| Formula | Symmetry | Method | Result |
|---|---|---|---|
| Pnma GeSe(100) on Pnnm Bi2O2S(021) | - | r2SCAN+rVV10 | W_sep 0.49 J/m²; shortest interatomic distance across the interface 1.92 Å |
| YScAgAl | F-43m | DFT-r2SCAN | plasma frequency 3.24 eV; root mean square (RMS) electron velocity on the Fermi surface 3.98 ×10⁵ m/s; ρ0 × λ 19.4 ×10⁻¹⁶ Ω m² |